With HSE06, we obtain for a vacancy of O next to interstitial H in rutile TiO2 (space group P42/mnm) (remark: sensitive to the host's soft mode; v_O–H_i(+3) may not be converged) a M_tot (q = +3) of 0 Bohr magnetons.

Calculations on a B-on-Si substitution neighboring a N-on-O substitution in alpha-quartz SiO2 with HSE06 (remark: B_Si–N_O(+2) has rearranged away from the named sites; the host may rearrange around B_Si–N_O(+2)) yield a M_tot (q = +2) of 0 Bohr magnetons.

Calculations on a N-on-O substitution in α-quartz GeO2 with HSE06 (remark: the host may rearrange around N_O(+2)) yield a M_tot (q = +2) of 1 Bohr magnetons.

With HSE06, we obtain for Sn on Hf's site next to Sr on Hf's site in monoclinic HfO2 (space group P21/c) (remark: the host may rearrange around Sn_Hf–Sr_Hf(+1); a lower state of Sn_Hf–Sr_Hf(+1) may be missing) a M_tot (q = +1) of 1 Bohr magnetons.

Calculations on Hf on In's site next to a vacancy of Ga in InGaZnO4 (space group P2/m) (an ordered alloy) with HSE06 (remark: Hf_In–v_Ga(+3) can rearrange into a lower defect; the host may rearrange around Hf_In–v_Ga(+3); Hf_In–v_Ga can rearrange into a lower defect; another spin is within 0.1 eV) yield a M_tot (q = +3) of 3 Bohr magnetons.

Calculations on Si on Sc's site next to Si on Sc's site in cubic Sc2O3 (space group Ia-3) with HSE06 (remark: some electrons of Si_Sc–Si_Sc(-4) may be the host's own) yield a M_tot (q = -4) of 0 Bohr magnetons.

With HSE06, we obtain for a C-on-O substitution neighboring a Ga self-interstitial in β-Ga2O3 (remark: C_O–Ga_i(+7) may not be converged) a M_tot (q = +7) of 0 Bohr magnetons.

With HSE06, we obtain for a missing N atom in AlN a M_tot (q = +3) of 0 Bohr magnetons, a M_tot (q = +2) of 1 Bohr magnetons, a M_tot (q = +1) of 0 Bohr magnetons, a M_tot (q = 0) of 1 Bohr magnetons and a M_tot (q = -2) of 1 Bohr magnetons.